Simulation summary

## In4AuPdBa2 (#38)
r²SCAN results
elastic constant (C11): 77.4 GPa
elastic constant (C12): 42.9 GPa
elastic constant (C13): 26.2 GPa
elastic constant (C22): 83.9 GPa
elastic constant (C23): 35.6 GPa
elastic constant (C33): 53.1 GPa

## LiKN2H4S2O6 (#4)
r²SCAN results
elastic constant (C46): -1.7 GPa

## SrBaSi4O4N4 (#1)
r²SCAN results
elastic constant (C45): 11.0 GPa
elastic constant (C46): 7.6 GPa
elastic constant (C56): 18.5 GPa

## Ba(PF6)F (P-1)
r²SCAN results
elastic constant (C11): 73.0 GPa
elastic constant (C12): 17.4 GPa
elastic constant (C13): 12.2 GPa
elastic constant (C22): 60.1 GPa
elastic constant (C23): 24.6 GPa
elastic constant (C33): 46.6 GPa

## AgNaF6 (#148)
r²SCAN results
elastic constant (C15): 6.6 GPa

## delta-Ga3Ni5
r²SCAN results
elastic constant (C11): 235 GPa
elastic constant (C12): 159 GPa
elastic constant (C13): 169 GPa
elastic constant (C22): 269 GPa
elastic constant (C23): 128 GPa
elastic constant (C33): 276 GPa

## Y2RhAl4Ge2 (I4/mmm)
r²SCAN results
elastic constant (C11): 197 GPa
elastic constant (C12): 43.2 GPa
elastic constant (C13): 48.5 GPa
elastic constant (C33): 208 GPa
elastic constant (C44): 59.4 GPa
elastic constant (C66): 56.3 GPa

## Y10RuAl3 (P63/mmc)
r²SCAN results
elastic constant (C11): 79.1 GPa
elastic constant (C12): 40.6 GPa
elastic constant (C13): 38.0 GPa
elastic constant (C33): 98.6 GPa
elastic constant (C44): 33.2 GPa

## Al3Au3Y (#11)
r²SCAN results
elastic constant (C46): 12.5 GPa

## Pd2Ni5Fe (#139)
r²SCAN results
elastic constant (C11): 284 GPa
elastic constant (C12): 161 GPa
elastic constant (C13): 169 GPa
elastic constant (C33): 259 GPa
elastic constant (C44): 121 GPa
elastic constant (C66): 123 GPa

## Ag2MgSr8 (#12)
r²SCAN results
remark: elastically unstable
elastic constant (C11): 28.5 GPa
elastic constant (C12): 12.8 GPa
elastic constant (C13): 12.5 GPa
elastic constant (C22): 30.6 GPa
elastic constant (C23): 7.1 GPa
elastic constant (C33): 28.3 GPa

## Sn4Mn4La3 (#71)
r²SCAN results
elastic constant (C11): 131 GPa
elastic constant (C12): 48.5 GPa
elastic constant (C13): 35.0 GPa
elastic constant (C22): 103 GPa
elastic constant (C23): 29.8 GPa
elastic constant (C33): 136 GPa

## Zr2TeSe3 (C2/m)
r2SCAN+rVV10 results
elastic constant (C11): 36.8 GPa
elastic constant (C12): 8.5 GPa
elastic constant (C13): 23.2 GPa
elastic constant (C22): 103 GPa
elastic constant (C23): 22.1 GPa
elastic constant (C33): 72.3 GPa

## La8GeSb5 (#82)
r2SCAN+rVV10 results
elastic constant (C11): 112 GPa
elastic constant (C12): 36.7 GPa
elastic constant (C13): 31.2 GPa
elastic constant (C33): 105 GPa
elastic constant (C44): 23.5 GPa
elastic constant (C66): 25.6 GPa

## SnRhMg3 (#63)
r²SCAN results
elastic constant (C11): 125 GPa
elastic constant (C12): 36.8 GPa
elastic constant (C13): 63.1 GPa
elastic constant (C22): 133 GPa
elastic constant (C23): 54.6 GPa
elastic constant (C33): 92.0 GPa

## Y8Ni2S (C2/m)
r²SCAN results
elastic constant (C46): -5.5 GPa

## InAuLa (#44)
r²SCAN results
elastic constant (C11): 140 GPa
elastic constant (C12): 39.4 GPa
elastic constant (C13): 70.0 GPa
elastic constant (C22): 98.3 GPa
elastic constant (C23): 42.9 GPa
elastic constant (C33): 127 GPa

## C4H8Br2CdO4Pb2 (#2)
r2SCAN+rVV10 results
elastic constant (C24): -3.1 GPa
elastic constant (C25): 0.4 GPa
elastic constant (C26): 1.8 GPa
elastic constant (C34): 6.7 GPa
elastic constant (C35): -0.2 GPa
elastic constant (C36): 1.4 GPa

## Ni2PrP2 (#139)
r²SCAN results
elastic constant (C11): 267 GPa
elastic constant (C12): 72.0 GPa
elastic constant (C13): 87.9 GPa
elastic constant (C33): 166 GPa
elastic constant (C44): 109 GPa
elastic constant (C66): 69.7 GPa

## Cs2Se2O5 (#8)
r2SCAN+rVV10 results
elastic constant (C11): 35.3 GPa
elastic constant (C12): 21.1 GPa
elastic constant (C13): 13.7 GPa
elastic constant (C22): 62.1 GPa
elastic constant (C23): 19.1 GPa
elastic constant (C33): 33.1 GPa

## ZnCoHfSc (#99)
r²SCAN results
elastic constant (C11): 181 GPa
elastic constant (C12): 67.4 GPa
elastic constant (C13): 76.3 GPa
elastic constant (C33): 170 GPa
elastic constant (C44): 76.7 GPa
elastic constant (C66): 75.2 GPa

## C12H11NO3S2 (#4)
r2SCAN+rVV10 results
elastic constant (C44): 3.7 GPa
elastic constant (C55): 3.8 GPa
elastic constant (C66): 8.0 GPa
elastic constant (C15): 0.3 GPa
elastic constant (C25): 0.9 GPa
elastic constant (C35): -1.5 GPa

## Fe4SrBaO8 (#36)
r2SCAN+U results
elastic constant (C11): 108 GPa
elastic constant (C12): 46.4 GPa
elastic constant (C13): 38.4 GPa
elastic constant (C22): 136 GPa
elastic constant (C23): 71.4 GPa
elastic constant (C33): 135 GPa

## SnH5C2PO3 (#9)
r2SCAN+rVV10 and r2SCAN results
elastic constant (C44): 11.6 GPa
elastic constant (C55): 23.9 GPa
elastic constant (C66): 5.5 GPa
elastic constant (C15): 5.3 GPa
elastic constant (C25): 5.1 GPa
elastic constant (C35): 7.3 GPa

## RuMnBi2O8 (#65)
r2SCAN+U results
elastic constant (C44): 48.7 GPa
elastic constant (C55): 101 GPa
elastic constant (C66): 32.0 GPa

## Be12Pd (#139)
r²SCAN results
elastic constant (C11): 328 GPa
elastic constant (C12): 40.7 GPa
elastic constant (C13): 28.3 GPa
elastic constant (C33): 316 GPa
elastic constant (C44): 32.1 GPa
elastic constant (C66): 126 GPa

## Pt7Rh5 (#12)
r²SCAN results
elastic constant (C46): -0.4 GPa

## Al2Cu8Si (#12)
r²SCAN results
elastic constant (C11): 256 GPa
elastic constant (C12): 131 GPa
elastic constant (C13): 74.9 GPa
elastic constant (C22): 196 GPa
elastic constant (C23): 126 GPa
elastic constant (C33): 265 GPa

## Ga3Rh4Ge (#123)
r²SCAN results
elastic constant (C11): 261 GPa
elastic constant (C12): 169 GPa
elastic constant (C13): 181 GPa
elastic constant (C33): 249 GPa
elastic constant (C44): 51.3 GPa
elastic constant (C66): 121 GPa

## MnNiZnO4 (#91)
r2SCAN+U and HSE06 results
elastic constant (C11): 305 GPa
elastic constant (C12): 117 GPa
elastic constant (C13): 155 GPa
elastic constant (C33): 252 GPa
elastic constant (C44): 92.7 GPa
elastic constant (C66): 55.0 GPa

## Ca5Si2N6 (#12)
r²SCAN results
elastic constant (C46): -9.9 GPa

## Fe4NbZr3 (#123)
r²SCAN results
elastic constant (C11): 269 GPa
elastic constant (C12): 80.9 GPa
elastic constant (C13): 84.2 GPa
elastic constant (C33): 258 GPa
elastic constant (C44): 37.3 GPa
elastic constant (C66): 40.6 GPa